DFT results

At the r²SCAN, quasi-harmonic to first order level, Hf3 N8 Sc5 [R-3m] shows a mean linear thermal expansion coefficient at 300 K from r2SCAN of 6.8 10⁻⁶/K, an average linear thermal expansion coefficient from 300 to 1000 K calculated with r2SCAN of 8.1 10⁻⁶/K, a r2SCAN Grüneisen parameter γ at 300 K of 1.69 and a constant-volume thermal pressure coefficient at 300 K from the r2SCAN functional of 4.69 MPa/K.
According to r²SCAN, quasi-harmonic to first order, ordered Zr0.5Ti2.5N2 [C2/m] has a mean linear thermal expansion coefficient at 300 K from r2SCAN of 6.2 10⁻⁶/K, an average linear thermal expansion coefficient from 300 to 1000 K calculated with r2SCAN of 7.56 10⁻⁶/K, a r2SCAN Grüneisen parameter γ at 300 K of 1.40 and a constant-volume thermal pressure coefficient at 300 K from the r2SCAN functional of 3.84 MPa/K.